r2SCAN run on ZrO2 in P42/nmc finished: specific heat capacity at 300 K = 0.471 J/g·K
r2SCAN run on Ba3CaRu2O9 in P-3m1, No. 164 finished: specific heat capacity at 300 K = 0.389 J/g·K
r2SCAN run on Cu2Nb8O21 in C2/m, No. 12 finished: specific heat capacity at 300 K = 0.484 J/g·K
r²SCAN+U run on MgVO3 in Cmcm, No. 63 finished: specific heat capacity at 300 K = 0.728 J/g·K